LaGa2Al (space group C2/m, monoclinic) by r2SCAN meta-GGA -> N(E_F) 0.16 per eV per atom